Computed values

2H-silver aluminate (+3.38% shear, axes [11-20] and [0001]) was studied in PBEsol, where its energy relative to the unstrained cell equals 0.776 meV/atom and its shear stress equals 0.667 GPa.